{"compound": "LaN2", "space_group": "#15", "method": "r2SCAN meta-GGA", "interband ε2 (0.5 eV)": 18, "interband ε2 (0.75 eV)": 4.3, "interband ε2 (1 eV)": 1.7, "interband ε2 (1.25 eV)": 1.0, "interband ε2 (1.5 eV)": 0.80, "interband ε2 (2 eV)": 0.83}
{"compound": "LaZnIn5", "space_group": "P4/mmm", "method": "r2SCAN meta-GGA", "width of hyperbolic range [eV]": 0.00, "mean interband ε2 from 800 to 2500 nm": 57}
{"compound": "Ni2CaP2", "space_group": "#139", "method": "r2SCAN meta-GGA", "field gradient Vzz (Ca) [×10²¹ V/m²]": -0.59, "field gradient's asymmetry (Ca)": 0.00, "quadrupole coupling size (Ca) [MHz]": 0.584, "highest NQR line (Ca) [MHz]": 0.125, "field gradient Vzz (Ni) [×10²¹ V/m²]": 1.36, "field gradient's asymmetry (Ni)": 0.00}
{"compound": "Ca5Pd2Ag2", "space_group": "Cmce", "method": "r2SCAN meta-GGA", "unscreened plasma energy of free electrons [eV]": 3.15, "least unscreened plasma energy over polarisations [eV]": 3.01, "lowest plasmon [eV]": 9.32, "plasmonic quality −ε1/ε2 at 633 nm": 0.69, "sunlight absorbed by an opaque piece [%]": 37, "daylight through a 10 nm film [%]": 41}